Simulation summary

When substitutional In on the Al site ($\mathrm{In_{Al}}$) in glassy Al$_{2}$O$_{3}$ is calculated with HSE (remark: this method missed its lab check; a learned potential made the glass; often inside a band), the standard deviation over sites of the vertical level above valence band (charge -1 to -2) is 0.40 eV. When substitutional Al on the Ti site ($\mathrm{Al_{Ti}}$) in glassy TiO$_{2}$ is calculated with HSE (remark: this method missed its lab check; a learned potential made the glass), the standard deviation over sites of the vertical level above valence band (charge 0 to -1) is 0.30 eV. We ran HSE on substitutional Ge on the Si site ($\mathrm{Ge_{Si}}$) in glassy HfSiO$_{4}$ (remark: this method missed its lab check; a learned potential made the glass; often inside a band) and found that its standard deviation over sites of the vertical level above valence band (charge -1 to -2) is 0.57 eV. We ran HSE on interstitial Ag in amorphous AlN (remark: this method missed its lab check in oxides; a learned potential made the glass; only 2 of 6 sites gave a value) and found that its standard deviation over sites of the vertical level above valence band (charge +3 to +2) is 0.32 eV. We ran HSE on Cu at an interstitial site ($\mathrm{Cu_{i}}$) in glassy ZrO$_{2}$ (remark: this method missed its lab check; a learned potential made the glass) and found that its standard deviation over sites of the vertical level above valence band (charge +3 to +2) is 0.36 eV, its standard deviation over sites of the vertical level above valence band (charge +2 to +1) is 0.33 eV, its standard deviation over sites of the vertical level above valence band (charge +1 to +2) is 0.24 eV, its standard deviation over sites of the vertical level above valence band (charge 0 to +1) is 0.21 eV and its standard deviation over sites of the vertical level above valence band (charge -1 to 0) is 0.16 eV. When Y on Ta's site in amorphous Ta2O5 is calculated with HSE (remark: this method missed its lab check; a learned potential made the glass), the standard deviation over sites of the vertical level above valence band (charge -1 to -2) is 0.44 eV. We ran HSE on Fe on Hf's site in amorphous HfO2 (remark: this method missed its lab check; a learned potential made the glass) and found that its standard deviation over sites of the vertical level above valence band (charge 0 to -1) is 0.34 eV, its standard deviation over sites of the vertical level above valence band (charge -1 to 0) is 0.20 eV, its standard deviation over sites of the vertical level above valence band (charge -1 to -2) is 0.22 eV, its standard deviation over sites of the vertical level above valence band (charge -2 to -1) is 0.30 eV and its standard deviation over sites of the vertical level above valence band (charge -3 to -2) is 0.32 eV.